orthorhombic TiGe2(111)/tetragonal Ga2Te5(101) stack
functional: r2SCAN+rVV10
shortest interatomic distance across the interface: 2.41 Å
interface dipole potential: -0.14 eV